Crystal & Space group & Functional & Bulk modulus B_0 [GPa] \\
\hline
Fe₃Pt₂Ni₃ & P4̄m2, no. 115 & EAM (force field) & 183 \\
LaAgAl₄Ge₂ & R3̄m, no. 166 & r²SCAN & 82 \\